{"compound": "trigonal Al₃GaN₄", "space_group": "P3m1", "method": "PBEsol", "unit cell volume [Å³]": 85.52, "number of formula units Z": 1}
{"compound": "rhombohedral AgNaSn₂Br₆", "space_group": "R3", "method": "PBEsol", "unit cell volume (hexagonal axes) [Å³]": 935.3, "number of atoms in the cell": 30, "volume per atom [Å³]": 31.18}
{"compound": "hexagonal BaAl₂O₄ (barium aluminum oxide)", "space_group": "P6₃22", "method": "r2SCAN", "unit cell volume (Z = 2) [Å³]": 208.6, "volume per atom [Å³]": 14.90}
{"compound": "Cu2CoSn", "space_group": "Fm-3m", "method": "WC", "unit cell volume [Å³]": 213.6, "number of formula units Z": 4}
{"compound": "Sn2Ge3Si7", "space_group": "Cm", "method": "PBEsol", "unit cell volume [Å³]": 543.0, "number of atoms in the cell": 24}
{"compound": "rhombohedral ZrSnSe₃", "space_group": "R3̄", "method": "r2SCAN+rVV10", "unit cell volume (hexagonal axes) [Å³]": 822.3, "number of atoms in the cell": 30}
{"compound": "orthorhombic NaCuSe", "space_group": "Cmme", "method": "PBEsol", "unit cell volume [Å³]": 291.3, "number of formula units Z": 4}
{"compound": "orthorhombic TaMo₂Mn", "space_group": "Immm", "method": "r2SCAN", "unit cell volume (8 atoms) [Å³]": 119.9}